Computed values

Q: What does r²SCAN give for Nb5Mo4Pt in P4/mmm?
A: The avg. Bader vol. (Nb) is 14.7 Å³, the avg. Bader vol. (Mo) is 18.2 Å³ and the avg. Bader vol. (Pt) is 21.1 Å³.

Task: estimate the HSE result for Ta3O7F in Cmm2 (temperature: 300).
Answer: κ_L along the highest-κ_L direction (BTE, HSE06, 300 K) 16.63 W m-1 K-1, isotropic average of κ_l at 300 K in the absence of isotopic disorder (HSE06 Boltzmann transport calculation) 10.49 W m-1 K-1, fraction of the scattering of heat-carrying phonons arising from four-phonon (4ph) processes in an HSE06 Boltzmann transport calculation at 300 K 12.8 %, phonon MFP at 50% of cumulative κ_L at 300 K from the HSE06 Boltzmann transport equation 19.9 nm, κ_ph(300 K) along a from HSE06 Boltzmann transport calculations 7.40 W m-1 K-1 and lattice contribution to the thermal conductivity along b at 300 K (Boltzmann transport, HSE06 hybrid functional) 7.44 W m-1 K-1

Task: estimate the r²SCAN result for BaCaMgBi2 in Cmc21.
Answer: r2SCAN-calculated ε_inf 10.74

Task: estimate the r²SCAN result for Al4NP2As in P-4m2.
Answer: electron effective mass 0.24 m_0

Q: What does r2SCAN+DMFT at 600 K with a fixed double counting give for Zr2FeSi2 in P4/mbm (double counting: fixed, bands: r2scan, kelvin: 600)?
A: The magnetic-ion character at the poorer band edge in DMFT, set to 0 if gapless or if a wide band determines the gap is 0.00 %.

Q: What does HSE give for SiOS in C2221?
A: The calculated E_g is 4.40 eV.

Q: What does r²SCAN give for Cu5Ag4 in I4/mmm?
A: The mean interband ε″ (800–2500 nm) is 5.6.

Task: estimate the r²SCAN result for Cs3Ga2F9 in P63/mmc (at 300 K).
Answer: κ_ph ∥ a 0.85 W m-1 K-1, phonon thermal conductivity along b 0.85 W m-1 K-1 and lattice thermal conductivity along [001] 1.0 W m-1 K-1

Task: estimate the r2SCAN+rVV10 result for Sc5GeTe5 in C2/m.
Answer: elastic tensor component C44 30.6 GPa, elastic tensor component C55 48.1 GPa, elastic tensor component C66 30.1 GPa, elastic tensor component C15 -14.5 GPa, elastic tensor component C25 0.9 GPa and elastic tensor component C35 10.6 GPa

Task: estimate the r2SCAN+rVV10 result for C7H2BrCl2N in P21/c.
Answer: Br quadrupolar coupling constant C_Q (absolute value) 591 MHz and highest nuclear quadrupole resonance frequency of bromine 296 MHz

Q: What does r²SCAN give for the (0001) surface of Zr2CSb2 in P-3m1 (remark: on (0001), next to Sb)?
A: The activation barrier E_a for dissociative adsorption of H2O(g) calculated with the r2SCAN functional is 2.19 eV, the r²SCAN barrier height ΔE‡ for dissociating adsorbed H2O is 2.31 eV, the r²SCAN transition state energy for dissociative chemisorption of H2O is 2.19 eV and the H2O dissociated-state energy with the fragments next to each other (r2SCAN meta-GGA) is 2.16 eV.

Task: estimate the r²SCAN result for LiPd2AgH2 in Cmmm.
Answer: interband contribution to ε_2 at 0.5 eV 14, interband contribution to ε_2 at 0.75 eV 4.0, interband contribution to ε_2 at 1 eV 1.6, interband contribution to ε_2 at 1.25 eV 1.5, interband contribution to ε_2 at 1.5 eV 5.1 and interband contribution to ε_2 at 2 eV 12

Task: estimate the r2SCAN+rVV10 result for a cubic Mo3Ge(110)/fcc Cu(110) junction, coincidence cell 2.
Answer: interface separation energy 4.23 J/m², shortest film–substrate distance 2.54 Å and work function difference (Mo3Ge minus Cu) -0.595 eV

Task: estimate the HSE result for SrSnSeS in Pmm2.
Answer: optical dielectric constant 10.7, optical index n 3.27, birefringence δ 0.967, reflectance in the transparent region below the gap 0.283 and clamped-ion polarisability 20.4 Å³ per formula unit

Task: estimate the r2SCAN+rVV10 result for C12H10I3N2Sb in P-1.
Answer: electron effective mass 4.90 m_0

Q: What does HSE give for vacancy-ordered double perovskite cesium hexabromotellurate(110) surface (terminated by half a layer of Br over Cs2TeBr2, from the bulk band edges)?
A: The surface ionisation energy is 6.71 eV.

Task: estimate the M06-2X result for Ga4Al2AsSb5 in C2 ((001)-plane biaxial strain: -0.5%).
Answer: calculated E_g^dir 3.386 eV

Task: estimate the r²SCAN result for Zr2CoSi2 in C2/m.
Answer: elastic tensor component C11 297 GPa, elastic tensor component C12 120 GPa, elastic tensor component C13 75.4 GPa, elastic tensor component C22 265 GPa, elastic tensor component C23 89.2 GPa and elastic tensor component C33 312 GPa

Task: estimate the r²SCAN result for Na3SrB5O10 in P-1.
Answer: elastic tensor component C24 6.6 GPa, elastic tensor component C25 8.2 GPa, elastic tensor component C26 -3.6 GPa, elastic tensor component C34 15.3 GPa, elastic tensor component C35 17.8 GPa and elastic tensor component C36 11.5 GPa

Q: What does r2SCAN+rVV10 give for cadmium phosphorus triselenide in R-3?
A: The calculated E_g is 1.64 eV.
In the lab, Cd2P2Se6 (R-3) shows a band gap of 2.28 eV (rhombohedral).

Task: estimate the r2SCAN+rVV10 result for Rb2PaNp2Se6 in C2/m.
Answer: effective electron mass at 2° to the a* axis 1.7 m_0, electron mass parallel to the b-axis 4.0 m_0 and effective electron mass at 2° to the c direction 4.1 m_0

Task: estimate the HSE06 + spin-orbit coupling result for free carriers (electrons) in Sr4CaO5 in I4/m.
Answer: thermopower S with 1e+18 carriers/cm³ at 300 K -518 uV/K, thermopower S with 1e+19 carriers/cm³ at 300 K -322 uV/K, thermopower S with 1e+20 carriers/cm³ at 300 K -142 uV/K and thermopower S with 1e+21 carriers/cm³ at 300 K -36 uV/K

Task: estimate the r²SCAN result for Mn2Au3Zn in Cmmm.
Answer: nearest-neighbour Au–Zn distance 2.71 Å and nearest-neighbour Mn–Au distance 2.75 Å

Q: What does r²SCAN give for Ru4Be3Si(001) surface in P4/mmm?
A: The surface formation energy is 2.46 J/m².

Q: What does HSE give for B2 AuMg in Pm-3m (+2.25% biaxial strain in the (001) plane)?
A: The calculated E_g is 0.00 eV.

Task: estimate the r2SCAN+rVV10 result for Ce2BiN in P4/nmm (remark: metallic, and in good metals electrons carry most of the heat).
Answer: K/μ 1.95, speed of sound (longitudinal) 3.55 km s⁻¹, transverse sound velocity 1.96 km s⁻¹, average sound velocity 2.18 km s⁻¹, Debye characteristic temperature 220 K and amorphous limit of the lattice thermal conductivity 0.48 W m-1 K-1

Q: What does r²SCAN give for Ca2V2O7(O2) in C2/c?
A: The K/μ is 2.61, the speed of sound (longitudinal) is 4.86 km s⁻¹, the transverse sound velocity is 2.45 km s⁻¹, the average sound velocity is 2.75 km s⁻¹, the Debye characteristic temperature is 331 K and the amorphous limit of the lattice thermal conductivity is 0.89 W m-1 K-1.

Task: estimate the r²SCAN result for Nb4SiC2S in P-6m2.
Answer: 450 nm reflectance 49 %, 550 nm reflectance 54 %, 633 nm reflectance 59 % and 650 nm reflectance 60 %

Task: estimate the HSE result for MgVF6 in Cm.
Answer: largest atomic spin magnetic moment 0.825 μB and relative energy taking the C2/m atomic ordering with 100% unlike-species pairs as zero 81.29 meV atom⁻¹

Q: What does GGA-PBEsol give for Au substituting for Si (site 2 of 3) in Nb5Si3 in Fmmm (1 in 12)?
A: The DOS near E_F (about ±0.4 eV) is 0.404 states/eV per atom.

Task: estimate the r²SCAN result for Sr2Mg3Pd2 in C2/m.
Answer: nearest-neighbour Mg–Pd distance 2.77 Å and nearest-neighbour Sr–Pd distance 3.16 Å

Task: estimate the r2SCAN + spin-orbit coupling result for potassium hexahydroxyplumbate in R-3.
Answer: VB spin splitting 0.00 meV, spin-splitting coefficient α_VB 0.00 eV Å, SOC-induced conduction-band spin splitting 0.00 meV and spin-splitting parameter α of the conduction band 0.00 eV Å